Calculated properties

At the r2SCAN level, VRhPt6 (P4/mmm) shows a size of the spin moment per vanadium atom with spin-orbit interaction included of 1.38 μ_B and a size of the spin moment per rhodium atom with spin-orbit interaction included of 0.47 μ_B.

According to r2SCAN+U, Ba4Mn3CmO12 (C2/m) has a size of the spin moment per manganese atom with spin-orbit interaction included of 2.57 μ_B and an abs(m_s) on Cm (SOC) of 5.19 μ_B.

According to r2SCAN, Fe2Ni2PdPt2 (C2/m) has a size of the spin moment per iron atom with spin-orbit interaction included of 3.23 μ_B, a size of the spin moment per nickel atom with spin-orbit interaction included of 0.82 μ_B, a size of the spin moment per palladium atom with spin-orbit interaction included of 0.27 μ_B, a size of the spin moment per platinum atom with spin-orbit interaction included of 0.38 μ_B and a net spin magnetic moment including spin–orbit interaction of 8.73 μB per formula unit.

At the r2SCAN+U level, Mn3Cr2Sn(PO4)6 (P1) shows a size of the spin moment per chromium atom with spin-orbit interaction included of 2.49 μ_B.

At the r2SCAN+rVV10 level, CrV2Te6 (C2/m) shows a size of the spin moment per chromium atom with spin-orbit interaction included of 2.98 μ_B, a size of the spin moment per vanadium atom with spin-orbit interaction included of 1.61 μ_B, a size of the spin moment per tellurium atom with spin-orbit interaction included of 0.16 μ_B and a net spin magnetic moment including spin–orbit interaction of 5.26 μB per formula unit.

According to r2SCAN+rVV10, Tl3Y3UTe8 (R-3m) has a size of the spin moment per uranium atom with spin-orbit interaction included of 2.05 μ_B and a net spin magnetic moment including spin–orbit interaction of 1.93 μB per formula unit.

According to r2SCAN+U+rVV10, Ag2MnSnBr6 (R-3) has a size of the spin moment per manganese atom with spin-orbit interaction included of 4.56 μ_B.

According to r2SCAN+rVV10, CrNb3Te6 (P6_322) has a size of the spin moment per chromium atom with spin-orbit interaction included of 3.34 μ_B and a net spin magnetic moment including spin–orbit interaction of 3.09 μB per formula unit.

At the r2SCAN+rVV10 level, GdNpCl6 (C2) shows a size of the spin moment per gadolinium atom with spin-orbit interaction included of 6.91 μ_B and a size of the spin moment per neptunium atom with spin-orbit interaction included of 3.54 μ_B.

At the r2SCAN level, Y3HfFe8 (R3m) shows a size of the spin moment per yttrium atom with spin-orbit interaction included of 0.52 μ_B, a size of the spin moment per hafnium atom with spin-orbit interaction included of 0.82 μ_B, a size of the spin moment per iron atom with spin-orbit interaction included of 2.56 μ_B and a net spin magnetic moment including spin–orbit interaction of 14.58 μB per formula unit.

According to r2SCAN, WCoIr2 (Amm2) has a size of the spin moment per cobalt atom with spin-orbit interaction included of 1.59 μ_B.

According to r2SCAN+U, LaBiZnFeO6 (Pc) has a size of the spin moment per iron atom with spin-orbit interaction included of 3.77 μ_B.